Compound, Symmetry, Case, Method, Result
BaKNiO3, P2_1/m, -, r2SCAN+U, calculated band gap E_g 1.80 eV
AgAl, P3m1, -, GGA-PBEsol, "ρ_ab (phonon-limited, 300 K) 8.832 μΩ·cm; c-axis electron-phonon resistivity at room temperature 9.421 μΩ·cm; dimensionless electron–phonon coupling λ_el-ph 0.426; mean free path l_e of conduction electrons at room temperature 14.79 nm"
Ge3KO9Ta, P-6c2, -, r2SCAN+rVV10, E_f -2.23 eV per atom
PtS4Ti, P2/m, pressure: 3 GPa, PBE+D3(BJ), lowest ω_opt(Γ) (< 0 if imaginary) -198.8 cm-1